| crystal | symmetry | method | remark | formation energy [eV per atom] |
|---|---|---|---|---|
| Mg4Sb2O9 | P-1 | r2SCAN | - | -2.4 |
| AgHg2I5 | P1 | r2SCAN | - | -0.5 |
| Nd3SiN | Pm-3m | PBEsol | - | -1.0 |
| YRhO3 | C2/c | r2SCAN | - | -2.4 |
| Sc3Zr | P4/mmm | PBEsol | - | 0.0 |
| CaGeN | P4/nmm | r2SCAN | - | -0.8 |
| NaLi2BP2O8 | P-1 | r2SCAN | - | -2.5 |
| La2Ni3Ge | P-6m2 | r2SCAN | - | -0.5 |
| FePd9Sb2 | P4/mmm | r2SCAN | - | -0.3 |
| InAl3Sb3As | P1 | LDA | doubtful: it includes the strain energy of another functional's geometry | -0.2 |
| VPSe | Immm | MS0 | doubtful: it includes the strain energy of another functional's geometry | -0.5 |
| ScMg2Ge2 | P-3m1 | r2SCAN | - | -0.5 |
| Cs2CaCl2I2 | I4/mmm | r2SCAN | - | -2.3 |
| LaPd2In5 | Immm | r2SCAN | - | -0.6 |
| MgAl2SnO6 | P-3m1 | vdW-DF-cx | doubtful: it includes the strain energy of another functional's geometry | -2.6 |
| Ba4Sr3Mg2 | C2/m | r2SCAN | - | 0.0 |